First-principles data

compound	symmetry	method	cell volume V [Å³]	number of formula units Z	volume per atom [Å³]
S2Se8Sn5	#12	HSE06+D3	782.0	2	26.07